Simulation summary

formula  space group  theory  remark  result
intermetallic VCrRuGa  F-43m  SCAN+rVV10  doubtful  magnetic moment 1.98 μB per formula unit
intermetallic Sr5Sn3  I4/mcm  DFT-PBEsol  -  total magnetic moment per formula unit 0.00 μB
Ti2MoSb2  I4/mmm  DFT-r2SCAN  the magnetic order is undecided  total spin moment 0.18 μB/formula unit
YCu5S4  C2/c  DFT-PBE  -  total spin moment 0.00 μB per formula unit